Simulation summary

formula	symmetry	case	theory	result
β′-AgZn	-	-	r²SCAN	mass per unit volume 9.29 g/cm³; E_hull (compound itself excluded from the hull) 17 meV/atom; cohesive energy (E_coh) 2.20 eV/atom; density of states at the Fermi level 0.23 per eV per atom
La4Cu3Bi8	P-4m2	-	r²SCAN	mass per unit volume 9.43 g/cm³; E_hull (compound itself excluded from the hull) 19 meV/atom; cohesive energy (E_coh) 3.73 eV/atom; density of states at the Fermi level 0.37 per eV per atom
TlGaSTe	P3m1	-	r2SCAN+D3(BJ)	mass per unit volume 6.231 g/cm³; average nearest-neighbor distance 2.603 Å; lattice parameter a 4.001 Å; lattice parameter c 16.68 Å; avg. NN distance at the Tl site (4 neighbors) 2.699 Å
VMoPt14	Imm2	-	r²SCAN	mass per unit volume 19.69 g/cm³; average nearest-neighbor distance 2.734 Å; lattice parameter a 5.510 Å; cell parameter along the b axis 9.218 Å; lattice parameter c 9.557 Å; avg. NN distance at the Pt site (12 neighbors) 2.780 Å
KSrRhNbO6	Fdd2	-	r²SCAN	mass per unit volume 5.60 g/cm³; E_hull (compound itself excluded from the hull) 47 meV/atom; cohesive energy (E_coh) 5.45 eV/atom; density of states at the Fermi level 0.19 per eV per atom
AgAl9P4Se8	C2	-	r²SCAN	mass per unit volume 3.60 g/cm³; E_hull (compound itself excluded from the hull) 12 meV/atom; cohesive energy (E_coh) 3.99 eV/atom
TaAs4	C2/c	-	r2SCAN+rVV10	mass per unit volume 7.72 g/cm³; E_hull (compound itself excluded from the hull) 200 meV/atom; cohesive energy (E_coh) 4.26 eV/atom; density of states at the Fermi level 0.34 per eV per atom
CsHgAlSe3	C2/c	-	r²SCAN	mass per unit volume 4.93 g/cm³; E_hull (compound itself excluded from the hull) 33 meV/atom; cohesive energy (E_coh) 3.04 eV/atom
NaMnPO5	P-1	-	r²SCAN	mass per unit volume 3.796 g/cm³; average nearest-neighbor distance 1.686 Å; lattice parameter a 5.266 Å; cell parameter along the b axis 5.266 Å; lattice parameter c 6.803 Å; avg. NN distance at the Na site (6 neighbors) 2.364 Å
RbKPdTeO5	C2/m	-	r²SCAN	mass per unit volume 4.27 g/cm³; E_hull (compound itself excluded from the hull) 0 meV/atom; cohesive energy (E_coh) 3.79 eV/atom
LiAuH2S2	Pm	under 6 GPa	PBEsol	mass per unit volume 5.834 g/cm³; average nearest-neighbor distance 1.741 Å; d_min(Li–first shell) 2.515 Å; first-shell Li bond distance (max.) 2.849 Å; ΔV/V -17.94 %
Li2ZnF4	I4/mmm	-	r²SCAN	mass per unit volume 3.123 g/cm³; average nearest-neighbor distance 1.842 Å; lattice parameter a 3.991 Å; lattice parameter c 10.36 Å; avg. NN distance at the Li site (9 neighbors) 2.571 Å
ScFe2GeC	Cmcm	-	PBEsol	mass per unit volume 6.46 g/cm³; E_hull (compound itself excluded from the hull) 29 meV/atom; density of states at the Fermi level 0.82 per eV per atom
Pd4Zn3	R-3	-	r²SCAN	mass per unit volume 10.44 g/cm³; E_hull (compound itself excluded from the hull) 13 meV/atom; cohesive energy (E_coh) 3.50 eV/atom; density of states at the Fermi level 0.39 per eV per atom
HgAu2SnSe3S	Cm	-	r2SCAN+rVV10	mass per unit volume 7.83 g/cm³; E_hull (compound itself excluded from the hull) 123 meV/atom; cohesive energy (E_coh) 3.02 eV/atom
HgTh6Te5	P4/mmm	-	r2SCAN+rVV10	mass per unit volume 10.92 g/cm³; E_hull (compound itself excluded from the hull) 20 meV/atom; cohesive energy (E_coh) 5.38 eV/atom; density of states at the Fermi level 0.51 per eV per atom